| crystal | symmetry | theory | remark | zone-centre transverse optical phonon frequency [1/cm] |
|---|---|---|---|---|
| SiP<sub>2</sub>O<sub>7</sub> (silicon diphosphate) | Pa-3, no. 205 | revPBE+D3 | the highest polar mode's | 1181 |